First-principles data

compound, symmetry, theory, remark, result
Sr3Hf2PbO9, P-3m1, r2SCAN meta-GGA, -, unit cell volume (Z = 1) 214.6 Å³
orthorhombic Lu2CuTiO6, "Pmc21, orthorhombic", r2SCAN+U, -, unit cell volume (20 atoms) 242.4 Å³
rhombohedral Ni3RhGa3Ge, "R3, rhombohedral", r2SCAN meta-GGA, -, "unit cell volume (hexagonal axes, 24 atoms) 307.2 Å³; volume per atom 12.80 Å³"
rhombohedral Th2GeAs, "R-3m, rhombohedral", r2SCAN meta-GGA, -, "unit cell volume (hexagonal axes, Z = 3) 333.7 Å³"
Co3NiFe4, Im-3m, DFT (PBEsol), -, unit cell volume 175.7 Å³; number of atoms in the cell 16
PbHfS3, Pnma, r2SCAN+rVV10, -, unit cell volume 469.6 Å³; number of formula units Z 4; volume per atom 23.48 Å³
AlCoNiCu, Pmmm, HSE03, doubtful, unit cell volume (Z = 1) 48.04 Å³; volume per atom 12.01 Å³
Mg2SO, P4/mmm, DFT (PBE), -, unit cell volume 57.60 Å³; number of formula units Z 1
2H-Au, -, r2SCAN meta-GGA, -, unit cell volume 35.19 Å³; number of atoms in the cell 2
hexagonal Ag2GaAlO4, "P-6m2, hexagonal", vdW-DF-cx, -, unit cell volume 184.0 Å³; number of formula units Z 2
HP3-SiS2, -, r2SCAN meta-GGA, -, unit cell volume (Z = 4) 267.3 Å³
cubic Ba4NpHf3O12, "Im-3m, cubic", r2SCAN meta-GGA, -, unit cell volume 610.8 Å³; number of atoms in the cell 40; volume per atom 15.27 Å³